Calculated properties

| Compound | Space group | System | Theory | Remark | Formation energy with Fermi level in mid gap [eV] |
|---|---|---|---|---|---|
| trigonal Li2HfF6 | P-31m | europium at the lithium position (Eu_Li), at the chemical potential limit most favorable to the defect | r2SCAN with HSE06 band edges | - | -0.37 |
| orthorhombic NaRhZrO4 | Imma | zirconium on the rhodium site (Zr_Rh), at the chemical potential limit most favorable to the defect | r2SCAN with HSE06 band edges | - | 0.44 |
| orthorhombic KCa4(BO3)3 | Ama2 | lanthanum at the calcium position (La_Ca), Wyckoff position 4a at (0, 0, 0.47), chemical potentials most favourable to the defect | r2SCAN with HSE06 band edges | further charges may be stable | -0.71 |
| monoclinic SbAs3Se6 | P21/m | fluorine at the selenium position (F_Se), 2e site at (0.98, 0.25, 0.63), most favorable growth conditions for the defect | r2SCAN+rVV10 with HSE06 band edges | - | 0.68 |
| orthorhombic GeS | - | vacancy on the sulfur sublattice (V_S), at the chemical potential limit most favorable to the defect | r2SCAN+rVV10 with HSE06 band edges | further charges may be stable | 1.83 |
| tetragonal Cu2MgSiS4 | I-42m | aluminum at the magnesium position (Al_Mg), at the chemical potential limit most favorable to the defect | r2SCAN with HSE06 band edges | further charges may be stable | 1.31 |
| monoclinic In3AlN4 | Cm | carbon at the nitrogen position (C_N), 2a site at x = 0.2, y = 0, z = 0.22, in equilibrium with the competing phases the host would decompose into | r2SCAN with HSE06 band edges | further charges may be stable | 2.68 |
| 2H-SnS2 | - | nitrogen at the sulfur position (N_S), at the chemical potential limit most favorable to the defect | r2SCAN+rVV10 with HSE06 band edges | further charges may be stable | 3.21 |
| monoclinic AgSO3F | P21 | carbon at the oxygen position (C_O), Wyckoff position 2a at (0.49, 0.76, 0.25), chemical potentials most favourable to the defect | r2SCAN with HSE06 band edges | - | 5.21 |
| Zn2SnSiP4 | I-4 | Sn vacancy, in the growth that favours it most | r2SCAN with HSE06 band edges | further charges may be stable | 2.75 |
| hexagonal Na6MgS4 | P63mc | vanadium at the magnesium position, at the chemical potential limit most favorable to the defect | r2SCAN with HSE06 band edges | - | 0.13 |
| monoclinic Bi6MgO8(SO4)2 | C2 | lead at the bismuth position (Pb_Bi), 4c site (0.15, 0.51, 0.65), most favorable growth conditions for this defect | r2SCAN with HSE06 band edges | further charges may be stable | 0.14 |